Simulation summary

Crystal & Symmetry & Case & Functional & Remark & Bulk modulus [GPa] \\
\hline
SbS$_2$ & P2$_1$ & - & r²SCAN+rVV10 & - & 20 \\
LiMgCd$_2$ZnInS$_6$ & P2/m & - & r²SCAN+rVV10 & - & 41 \\
Li$_2$LaBiS$_4$ & P2/m & - & DFT (PBEsol) & - & 46 \\
Ti$_2$FeCoRh$_2$Al$_2$ & P$\bar{4}$m2 & - & r2SCAN meta-GGA & - & 202 \\
BaGa & P$\bar{1}$ & - & DFT (PBEsol) & - & 27 \\
BaRhAg$_2$ & R$\bar{3}$m & - & DFT (PBEsol) & - & 57 \\
RbLi2YCl6 & R-3 & - & DFT (PBEsol) & - & 16 \\
Ba$_4$Fe$_2$PtO$_{10}$ & Cmce & - & r²SCAN+U & - & 102 \\
V$_4$CrSi$_3$ & I4/mcm & - & SevenNet-0 (machine-learned potential) & - & 185 \\
Rh$_2$ZnIn$_2$ & P4/mbm & - & r2SCAN meta-GGA & - & 141 \\
Ta$_3$W$_3$Cr$_2$ & Immm & - & DFT (PBEsol) & - & 260 \\
ScMg$_2$Ni & P4mm & - & r2SCAN meta-GGA & - & 58 \\
TiVMo & P3m1 & - & r2SCAN meta-GGA & - & 170 \\
RbTeO3 & I4mm & - & r2SCAN meta-GGA & - & 57 \\
La$_2$Co$_3$Si$_5$ & Ibam & - & r2SCAN meta-GGA & - & 126 \\
Sr$_3$ZnRu$_2$O$_9$ & P$\bar{3}$m1 & - & r2SCAN meta-GGA & - & 162 \\
Ca$_2$AsH & P4/nmm & - & DFT (PBEsol) & - & 51 \\
Zr3NiPt2ZnIn2 & Amm2 & - & r2SCAN meta-GGA & - & 147 \\
NiCuGaAl & F$\bar{4}$3m & - & r2SCAN meta-GGA & - & 157 \\
ScSn2 & Cmcm & - & DFT-LDA & - & 76 \\
GdNb$_2$O$_6$ & P$\bar{1}$ & - & r2SCAN meta-GGA & - & 124 \\
L10 CoPt & - & - & r2SCAN meta-GGA & - & 230 \\
BaSrAgSb & F$\bar{4}$3m & - & r²SCAN+rVV10 & - & 35 \\
InTlF$_6$ & P3 & - & PET-MAD-S 1.6 (machine-learned potential) & doubtful: it relaxed to a cell whose proportions differ from the given one's by over 8% & 28 \\
Zr$_3$CoSi$_3$ & C2/m & - & r2SCAN meta-GGA & - & 156 \\
CoP & Pnma & - & rev-vdW-DF2 & - & 199 \\
TlBa$_2$LaCu$_2$O$_7$ & Pmm2 & - & r2SCAN meta-GGA & - & 110 \\
RhPd$_3$Sb$_8$ & P2/m & - & r²SCAN+rVV10 & - & 103 \\
Zr$_2$CBi & P6$_3$/mmc & - & r2SCAN meta-GGA & - & 128 \\
Ga2BiSbO8 & Immm & on the lattice of In2BiSbO8 & r2SCAN meta-GGA & - & 81 \\
ordered Mg$_{0.8}$Zn$_{0.2}$ & I4/m & - & r2SCAN meta-GGA & - & 43 \\
CoNi$_2$Si$_6$ & Cmcm & - & DFT (PBEsol) & - & 175 \\